Computed values

La<sub>6</sub>ScZn<sub>2</sub> in C2/m | r2SCAN | n(Zn 3d) per atom summed over filled states: 9.9 | DOS-weighted average of E − E<sub>F</sub> over occupied Zn 3d states: -7.13 eV